compound, space group, functional, vibrational entropy (50 K) [J/(mol K)], vibrational entropy (100 K) [J/(mol K)], vibrational entropy (200 K) [J/(mol K)], vibrational entropy (298 K) [J/(mol K)], vibrational entropy (600 K) [J/(mol K)], vibrational entropy (1000 K) [J/(mol K)], experiment
C2AS (Ca2Al2SiO7), P2_1, r2SCAN, 11, 46, 127, 199, 366, 508, "Ca2Al2SiO7 (gehlenite, P-421m): standard entropy 201.25 J/(mol K) (298.15 K)"
zinc bromide (ZnBr2), I4_1/acd, r²SCAN+rVV10, 26.7, 58.5, 102.0, 130.2, 181.5, 219.6, standard entropy 33.1 cal/(mol K) (298 K)